Simulation summary

[the study of adsorption in BEEF-vdW (on RPBE's structures)] Au7Sb in Fm-3m, (111) surface: BEEF-vdW error estimate for E_ads(H) = 0.14 eV, Bayesian error estimate for the OOH adsorption energy (BEEF-vdW) = 0.47 eV, BEEF-vdW ensemble uncertainty in the adsorption energy difference between H and OOH = 0.52 eV